Compound  Symmetry  Method  Result
Mo₇Ta  P4/mmm, No. 123  r2SCAN  conventional cell volume 127.1 Å³; number of atoms in the cell 8
MoW₅Ta₆  Immm, No. 71  PET-OMAD-S (machine-learned potential)  unit cell volume 395.8 Å³; number of atoms in the cell 24; volume per atom 16.49 Å³
Ru₃ZrO₈  Immm, No. 71  PBEsol  volume of the conventional unit cell 261.9 Å³; number of formula units Z 2; volume per atom 10.91 Å³
MgO  P6₃/mmc, No. 194  r2SCAN  cell volume V (Z = 4) 74.88 Å³; volume per atom 9.360 Å³
Zn₄O₃Se  I4̄2m, No. 121  r2SCAN  volume of the unit cell 223.7 Å³; number of formula units Z 2
Ag2ZnGa  Fmmm  PBEsol  unit cell volume 252.9 Å³; number of atoms in the cell 16
Ta₂K₃SbO₉  P3̄m1, No. 164  r2SCAN  cell volume V 189.0 Å³; number of atoms in the cell 15; volume per atom 12.60 Å³
LaO₂  Fm3̄m, No. 225  LDA  cell volume V (12 atoms) 177.9 Å³
Zn₇Cu  R3̄m, No. 166  SevenNet-0 (machine-learned potential)  conventional cell volume (hexagonal axes, 24 atoms) 343.8 Å³
Mo₅Ti₂Ta  I4/mmm, No. 139  r²SCAN+SOC  volume of the conventional unit cell 253.8 Å³; number of formula units Z 2
Hg₂Cd₂SeTe₃  Cm, No. 8  PET-OMAD-S (machine-learned potential)  volume of the conventional unit cell 526.0 Å³; number of formula units Z 2
CdRb₄Si₂O₇  P1̄, No. 2  r2SCAN  cell volume (Z = 1) 267.5 Å³